{"compound": "Mo2VZrN4", "space_group": "#10", "system": "P2/m-type order, 22% pairs of dissimilar atoms", "method": "DFT (PBEsol)", "calculated band gap [eV]": 0.0}
{"compound": "KAg3F4", "space_group": "Pm-3n", "method": "r2SCAN shifted to the HSE06 gap", "n_∞": 1.74, "optical dielectric constant": 3.04, "refractive index n (λ = 589 nm)": 1.81, "direct-transition absorption onset at α = 1 × 10⁴ cm⁻¹ [eV]": 2.53, "calculated absorption onset energy minus bandgap [eV]": 0.59, "direct-transition absorption onset at α = 10 × 10⁴ cm⁻¹ [eV]": 4.83}